Within DFT (PBEsol), monoclinic AgAu4Hf (space group #12) is found to have a cell volume of 210.6 Å³ and a number of atoms in the cell of 12.

Within r2SCAN+D4, rhombohedral Sb8S3 (space group #166) is found to have a cell volume (hexagonal axes, Z = 3) of 926.0 Å³.

Within r2SCAN meta-GGA, orthorhombic BaB5O7N (space group #33) is found to have a cell volume of 467.6 Å³ and a number of atoms in the cell of 56.

Within HSE06 hybrid DFT, orthorhombic Al5GaSbAs5 (space group #25) is found to have a cell volume (12 atoms) of 285.5 Å³ and a volume per atom of 23.80 Å³.

Within PET-MAD-S 1.6 (machine-learned potential), trigonal RhCdTlF6 (space group #149) is found to have a cell volume of 165.5 Å³, a number of atoms in the cell of 9 and a volume per atom of 18.39 Å³.

rock-salt yttrium nitride (space group #225) was studied in DFT (PBE), where its cell volume equals 118.4 Å³ and its number of formula units Z equals 4.

Within r2SCAN+rVV10, trigonal ReN2H (space group #156) is found to have a cell volume (Z = 1) of 35.44 Å³.

Sr2RuTaO6 (space group P4/mmm) was studied in MACE-MPA-0 (machine-learned potential), where its cell volume equals 132.9 Å³ and its number of formula units Z equals 1.

Within r2SCAN meta-GGA, trigonal MgBa3Si2O8 (space group #164) is found to have a cell volume (Z = 1) of 199.1 Å³.

Within SCAN, tetragonal B2CS (space group #122) is found to have a cell volume (Z = 4) of 140.4 Å³.

Within DFT (PBEsol), orthorhombic Zn4SeTe3 (space group #65) is found to have a cell volume of 345.7 Å³ and a number of atoms in the cell of 16.

Within r2SCAN meta-GGA, V2SiMoC4 (space group P3m1) is found to have a cell volume of 91.75 Å³ and a number of atoms in the cell of 8.

monoclinic ScZnCuSe3 (space group #8) was studied in r2SCAN meta-GGA, where its cell volume equals 285.3 Å³ and its number of formula units Z equals 2.

Within r2SCAN meta-GGA, monoclinic Mn6Ba5C2P6 (space group #8) is found to have a cell volume of 880.1 Å³ and a number of formula units Z of 2.

Within LDA+U, hexagonal Fe3HoB2 (space group #191) (remark: doubtful: the cell isn't fully relaxed) is found to have a cell volume of 62.20 Å³, a number of atoms in the cell of 6 and a volume per atom of 10.37 Å³.

orthorhombic Zr2Sr3O7 (space group #68) was studied in r2SCAN meta-GGA, where its cell volume (Z = 4) equals 709.0 Å³.

triclinic Ca2AsP7 (space group #1) was studied in PET-OMAD-S (machine-learned potential), where its cell volume equals 229.2 Å³ and its number of formula units Z equals 1.

Within HISS, monoclinic GeSnSe2 (space group #12) is found to have a cell volume of 197.5 Å³, a number of formula units Z of 2 and a volume per atom of 24.68 Å³.

Within MACE-MPA-0 (machine-learned potential), rhombohedral Co2Ca3O6 (space group #167) is found to have a cell volume (hexagonal axes, Z = 6) of 769.6 Å³.

Within DFT (PBEsol), CsCl-type FeTi is found to have a cell volume of 24.81 Å³ and a number of atoms in the cell of 2.

Heusler-type trimanganese silicide was studied in PET-OMat-S (machine-learned potential), where its cell volume (16 atoms) equals 177.4 Å³.

trigonal Cu4NiC4 (space group #164) was studied in r2SCAN meta-GGA, where its cell volume equals 99.00 Å³ and its number of atoms in the cell equals 9.

Within r2SCAN meta-GGA, Ga4Al4Si3GeO20 (space group P1) is found to have a cell volume (32 atoms) of 362.7 Å³ and a volume per atom of 11.33 Å³.

Within r2SCAN meta-GGA, brannerite-type MgV2O6 (space group C2/m) is found to have a cell volume of 202.3 Å³ and a number of formula units Z of 2.

K2NiF4-type calcium orthogermanate was studied in PET-MAD-S 1.6 (machine-learned potential), where its cell volume (Z = 2) equals 163.7 Å³.

tetragonal AlAuNb (space group #107) was studied in DFT (PBEsol), where its cell volume (Z = 2) equals 97.78 Å³ and its volume per atom equals 16.30 Å³.

orthorhombic LuErCl6 (space group #38) was studied in r2SCAN+rVV10, where its cell volume equals 368.6 Å³, its number of formula units Z equals 2 and its volume per atom equals 23.04 Å³.

trigonal Ta16Ti3ZrN24 (space group #149) was studied in r2SCAN meta-GGA, where its cell volume equals 481.4 Å³ and its number of formula units Z equals 1.

monoclinic barium orthotitanate was studied in r2SCAN+U, where its cell volume equals 499.0 Å³ and its number of formula units Z equals 4.

monoclinic GaNb4ScSi3 (space group #4) was studied in r2SCAN meta-GGA, where its cell volume (Z = 2) equals 297.2 Å³ and its volume per atom equals 16.51 Å³.

orthorhombic AuScGe (space group #62) was studied in r2SCAN+D4, where its cell volume (Z = 4) equals 215.9 Å³.

Within optB86b-vdW, trigonal MgLiNaTe2 (space group #156) is found to have a cell volume (Z = 1) of 139.6 Å³.